Calculated properties

ZnMg₅S₃Se₃ [#146] | r2SCAN (remark: without LO-TO splitting) | ω_max(Γ) 338 cm-1
InZnRh₂ [#123], (110) in-plane biaxial strain of -1% | HSE06 | min. optical phonon freq. at Γ (imag. as negative) 133.4 cm-1
Sn₄AuPd₃La₂ [#115] | r2SCAN | mean atomic volume 23 Å³/atom
Sr3Ca5Mn8O24 [P4/mmm] | r²SCAN+U | largest local spin moment inside an integration sphere 2.49 Bohr magnetons | energy difference E_non-AM − EAM between the most stable non-altermagnetic and altermagnetic orders -5.6 meV per magnetic atom
CaAl2Si2-type Mg₂BaAs₂ | r2SCAN (remark: without LO-TO splitting) | ω_max(Γ) 276 cm-1
C6H16O4SSn [P-1], electrons | HSE06 + spin-orbit coupling | Seebeck coefficient at 600 K and a carrier concentration of 1e+18 cm⁻³ -567 uV/K | Seebeck coefficient at 600 K and a carrier concentration of 1e+19 cm⁻³ -369 uV/K | Seebeck coefficient at 600 K and a carrier concentration of 1e+20 cm⁻³ -182 uV/K | Seebeck coefficient at 600 K and a carrier concentration of 1e+21 cm⁻³ -37 uV/K
GaZr₄C₂S [#187] | revTPSS | mean atomic volume 16 Å³/atom
Al₆Ca₁₀Ge₉ [#166], neutral vacancy on the Ge sublattice, Wyckoff position 18h (0.11, 0.89, 0.4), in the Ge-rich limit | r2SCAN | change in total magnetic moment 0.0 Bohr magnetons
(010)-oriented V₂CuAg₂BaO₈ surface [#2], outermost layer O, subsurface O, Ag and AgVO | r2SCAN | surface energy 0.5 J/m^2
Cd₂OBrF [#12] | r2SCAN | F 2p electron count per atom (filled states) 5.8 | F 2p-band center vs. VBM (occupied states) -3.62 eV
Ni₂ZrScSb₂ [#122] | r2SCAN | spectral extent of optical hyperbolicity 0.00 eV | mean imaginary part of the interband dielectric function from 800 to 2500 nm 1.6
CrAgOF₄ [#2], 300 K | r²SCAN+U | median free path ℓ of the phonons that carry heat 7.4 nm | median vg of heat-carrying phonons 2.9 km s⁻¹ | median τph (heat carriers) 2.8 ps